Simulation summary

Compound, Space group, System, Theory, Remark, Result
Sr₃Te₅W, "P2/m, No. 10", -, r2SCAN, -, density 5.80 g/cm³; energy relative to the most stable decomposition products 34 meV atom⁻¹; cohesion energy 4.11 eV atom⁻¹; DOS(EF) 0.07 per eV per atom
HfSe₂.₆₆₇S₀.₃₃₃, "P2₁/m, No. 11", randomly mixed alloy, r2SCAN+rVV10, -, formation energy per atom -1.19 eV atom⁻¹
Ta11Nb4B20, Immm, -, r2SCAN, -, imaginary dielectric function ε2 (interband only) at 3 eV 15; imaginary dielectric function ε2 (interband only) at 5 eV 11
PtSbTi₆ (312), "Pm3̄, No. 200", -, r2SCAN, -, E_surf 2.06 J m-2
CaCoGa₆, "P4/mmm, No. 123", -, r2SCAN, -, ratio of absorption cross-section to particle volume for a small sphere suspended in water at wavelengths of 400 to 700 nm 12 μm²/μm³; ratio of absorption cross-section to particle volume for a small sphere suspended in water at wavelengths of 700 to 1350 nm 6.6 μm²/μm³
AlCrRh₂, "P4/mmm, No. 123", -, r2SCAN, -, formation energy per atom -0.66 eV atom⁻¹
AlCuOSe, "P4/nmm, No. 129", p-type conduction, r2SCAN with spin–orbit coupling, "The undoped crystal's own electrons and holes change the coefficient by 10 μV/K or more up to 10²¹ per cm³ at 300 K, up to 10²¹ at 600 K and up to 10²¹ at 900 K, and the second set's often at heavier doping and lower temperature too. Those values hang on the overlap, and on giving electrons and holes the same relaxation time. r2SCAN can close a real gap. HSE06 gives these bands no gap", highest power factor normalised by the relaxation time at room temperature 14 ×10¹⁰ W/(m K² s); highest power factor normalised by the relaxation time at 600 K 32 ×10¹⁰ W/(m K² s); highest power factor normalised by the relaxation time at 900 K 39 ×10¹⁰ W/(m K² s)
Ag₅GaPd₆, "Immm, No. 71", -, r2SCAN, -, calculated band gap 0.00 eV